First-principles data

HgFe2Cl6 [P21/c]; r2SCAN+U+rVV10; magnetic moment per atom 0.11 μB/atom
CuCrRhSe4 [Imma]; r2SCAN; electric field gradient Vzz at Cu -0.06 ×10²¹ V/m²; ηQ(Cu) 0.49; modulus of the copper nuclear quadrupole coupling e²Qq/h 0.320 MHz; maximum copper nuclear quadrupole resonance (NQR) frequency 0.166 MHz; electric field gradient Vzz at Cr 0.61 ×10²¹ V/m²; ηQ(Cr) 0.43
BaCd2P2 [P-3m1]; r2SCAN+rVV10; rigidity modulus 36 GPa; elastic modulus (E) 89 GPa
Ni2Mn3O8 [C2/m], (31-1) surface, ending in O over MnO2, from the bulk band edges; r2SCAN+U; surface IP 6.86 eV
ScPt3Zn2 [P-3m1]; r2SCAN; ΔEf -0.84 eV atom⁻¹
Sr6Te3SeS2 [C2/m], positive charge carriers (holes); r2SCAN + spin-orbit coupling; (S²σ/τ)_max at T = 300 K 2.9 ×10¹⁰ W/(m K² s); (S²σ/τ)_max at T = 600 K 9.8 ×10¹⁰ W/(m K² s); (S²σ/τ)_max at T = 900 K 18 ×10¹⁰ W/(m K² s)
BaPdBi [P63/mmc]; r2SCAN+rVV10; bandgap calculated with spin–orbit coupling (SOC) 0.00 eV
GaTeCl [Pnnm], at 600 K; r2SCAN+rVV10; phonon frequency below which 50% of the heat is carried 34 1/cm; phonon frequency below which 90% of the heat is carried 86 1/cm